Crystal & Space group & Method & Remark & Result \\
\hline
Ni$_{2}$HfGa & Fm-3m & r2SCAN+rVV10 & - & volume of the conventional unit cell 216.3 Å³; number of formula units Z 4; volume per atom 13.52 Å³ \\
AuTlAs$_{2}$ & C2/m & DFT-r2SCAN & - & unit cell volume (8 atoms) 219.6 Å³ \\
FeB-type HfSi & Pnma & MS2 & - & conventional cell volume 133.5 Å³; number of atoms in the cell 8 \\
Sr5N2SeS & Cm & PET-MAD-S 1.6 (machine-learned potential) & - & unit cell volume 465.7 Å³; number of atoms in the cell 18 \\
Nb$_{2}$Mo$_{2}$CN$_{3}$ & P3m1 & r2SCAN+SOC & - & cell volume (8 atoms) 84.01 Å³ \\
K2V2Br5Cl & Amm2 & DFT-r2SCAN & not the ground state & unit cell volume 589.8 Å³; number of atoms in the cell 20 \\
LiZn & P4$_{2}$/mmc & MACE-MPA-0 (machine-learned potential) & - & unit cell volume 118.0 Å³; number of formula units Z 4 \\
LaScGe & I4/mmm & r2SCAN+rVV10 & - & unit-cell volume (12 atoms) 309.2 Å³; volume per atom 25.77 Å³ \\
ZrNb$_{5}$N$_{6}$ & Cmmm & PET-OMAD-S (machine-learned potential) & - & unit cell volume 257.5 Å³; number of formula units Z 2; volume per atom 10.73 Å³ \\
Mg2AsBr & R3m & MACE-MPA-0 (machine-learned potential) & - & unit cell volume (hexagonal axes) 352.1 Å³; number of formula units Z 3 \\
ScRhSnAl4 & P4/mmm & DFT-r2SCAN & - & unit-cell volume 124.9 Å³; number of formula units Z 1; volume per atom 17.84 Å³ \\
Ag$_{6}$SbAsO$_{8}$ & P23 & MACE-MPA-0 (machine-learned potential) & - & cell volume V (16 atoms) 250.8 Å³; volume per atom 15.68 Å³ \\
HfZrGe2O8 & Cm & DFT-PBE & - & unit cell volume 305.3 Å³; number of atoms in the cell 24; volume per atom 12.72 Å³ \\
Cs$_{2}$Pd$_{3}$Se$_{4}$ & Fmmm & DFT-PBE & - & unit cell volume 1116 Å³; number of atoms in the cell 36; volume per atom 31.01 Å³ \\
NaAuO$_{2}$ & Cmcm & DFT-PBEsol & - & conventional cell volume 237.8 Å³; number of formula units Z 4; volume per atom 14.86 Å³ \\
CsZnAs & Cmcm & DFT-r2SCAN & - & unit-cell volume (12 atoms) 369.1 Å³; volume per atom 30.76 Å³ \\
La$_{2}$IrZn$_{2}$ & C2/m & DFT-r2SCAN & - & cell volume 490.4 Å³; number of formula units Z 4 \\
In$_{4}$N$_{3}$P & P3m1 & BEEF-vdW & - & unit cell volume 148.9 Å³; number of atoms in the cell 8 \\
Au$_{2}$Ge & Cmmm & DFT-r2SCAN & - & volume of the unit cell (Z = 4) 268.0 Å³ \\
V4SSe6Te & Cm & r2SCAN+D3(BJ) & - & unit cell volume 497.2 Å³; number of formula units Z 2 \\
Pd2GeO6 & C2/m & r2SCAN+D3(BJ) & - & cell volume (18 atoms) 202.6 Å³ \\
Fe$_{6}$Ga$_{2}$B & P-62m & DFT-r2SCAN & - & cell volume V 104.3 Å³; number of atoms in the cell 9 \\
MgCd$_{2}$Ti$_{3}$Ru$_{3}$Ir$_{3}$ & Imm2 & MACE-MPA-0 (machine-learned potential) & - & cell volume (Z = 2) 370.2 Å³ \\
Zn$_{2}$Ni$_{12}$CuAg & Cmmm & SevenNet-0 (machine-learned potential) & - & unit cell volume (32 atoms) 369.6 Å³; volume per atom 11.55 Å³ \\
Y$_{2}$Sc$_{2}$InN$_{5}$ & R3m & DFT-PBEsol & - & cell volume V (hexagonal axes) 380.2 Å³; number of formula units Z 3 \\
Ca2Rh2Hg & Immm & BLYP & - & unit-cell volume (Z = 2) 226.7 Å³; volume per atom 22.67 Å³ \\
Au$_{2}$GeTe$_{3}$ & Cmc2$_{1}$ & r2SCAN+D3(BJ) & doubtful: the cells may differ in a second way, such as a distortion that only some of them made, so their differences needn't come from the stated change & cell volume (24 atoms) 717.8 Å³ \\
Ti$_{2}$B$_{3}$O$_{8}$ & C2 & r2SCAN+U & - & unit cell volume (Z = 4) 430.0 Å³; volume per atom 8.270 Å³ \\
B2 LuPd & - & BEEF-vdW & - & conventional cell volume (2 atoms) 41.72 Å³ \\
MgAg & Pm-3m & rev-vdW-DF2 & - & cell volume (Z = 1) 35.92 Å³ \\
VSi & Pnma & DFT-r2SCAN & - & unit cell volume 103.7 Å³; number of formula units Z 4 \\
AuGeAs & P3m1 & DFT-r2SCAN & - & volume of the conventional unit cell 57.47 Å³; number of formula units Z 1 \\